formula & symmetry & system & functional & percentage ratio of third-order to harmonic forces under classical thermal sampling & percent 4-phonon contribution to τ⁻¹ of heat-carrying phonons & percentage of lattice thermal conductivity from wave-like tunnelling \\
\hline
NbO4V & No. 13 & 300 K & r²SCAN+U & 15 & 4 & 4 \\
Cu2In2MgS5 & No. 8 & 300 K & r2SCAN & 22 & 17 & 3 \\
InGeO3 & P-31m & at 300 K & r2SCAN & 16 & 5 & 1 \\
MgCr5S8 & I-4m2 & at 600 K & r2SCAN & 23 & 8 & 6 \\
O12V5 & No. 5 & 300 K & r²SCAN+U & 16 & 33 & 37 \\